DFT results

Formula & Space group & Method & Result \\
\hline
CuPSe$_4$ & C2/c, no. 15 & r2SCAN and r2SCAN+rVV10 & high-frequency dielectric constant 9.03; ionic permittivity 2.42; real part of the refractive index 3.00; birefringence 1.054; sub-bandgap reflectance 0.251; electronic polarizability volume 28.1 Å³ per formula unit \\
AgPSe$_3$ & C2/m, no. 12 & r2SCAN and r2SCAN+rVV10 & high-frequency dielectric constant 10.2; ionic permittivity 3.06; real part of the refractive index 3.20; birefringence 0.535; sub-bandgap reflectance 0.274; electronic polarizability volume 21.1 Å³ per formula unit \\
Mg$_5$CoO$_6$ & C2/m, no. 12 & HSE & high-frequency dielectric constant 3.24; real part of the refractive index 1.80; birefringence 0.003; sub-bandgap reflectance 0.082; electronic polarizability volume 11.5 Å³ per formula unit \\
AuAsO$_4$ & C2/c, no. 15 & HSE & high-frequency dielectric constant 3.64; real part of the refractive index 1.91; birefringence 0.260; sub-bandgap reflectance 0.097; electronic polarizability volume 10.3 Å³ per formula unit \\
BaAgNiF$_6$ & C2, no. 5 & r2SCAN+U and HSE06 & high-frequency dielectric constant 2.41; ionic permittivity 6.63; real part of the refractive index 1.55; birefringence 0.151; sub-bandgap reflectance 0.047; electronic polarizability volume 11.4 Å³ per formula unit \\
BaLa$_2$ZnO$_5$ & I4/mcm, no. 140 & B3LYP & high-frequency dielectric constant 4.09 \\
TaNbO$_2$N$_2$ & C2/m, no. 12 & r²SCAN & high-frequency dielectric constant 7.26; ionic permittivity 31.8; real part of the refractive index 2.69; birefringence 0.263; sub-bandgap reflectance 0.210; electronic polarizability volume 13.1 Å³ per formula unit \\
LiInF$_4$ & Pbcn, no. 60 & HSE & high-frequency dielectric constant 2.21; real part of the refractive index 1.49; birefringence 0.006; sub-bandgap reflectance 0.038; electronic polarizability volume 4.75 Å³ per formula unit \\
AuPO4 & C2/c & r²SCAN & high-frequency dielectric constant 3.87; ionic permittivity 1.89; real part of the refractive index 1.97; birefringence 0.273; sub-bandgap reflectance 0.106; electronic polarizability volume 9.92 Å³ per formula unit \\